## BaHg2Si2S7 [Pc, #7]
PBEsol results
unit cell volume (24 atoms): 648.3 Å³

## SbSeI [Pnma]
rev-vdW-DF2 results
volume of the conventional unit cell: 381.8 Å³
number of atoms in the cell: 12

## LiSr3AlSb2Se2 [P2/m, #10]
r²SCANh results
conventional cell volume (18 atoms): 525.1 Å³

## 4H-carborundum
PET-MAD-S 1.6+D3(BJ) (machine-learned potential) results
cell volume V: 81.97 Å³
number of atoms in the cell: 8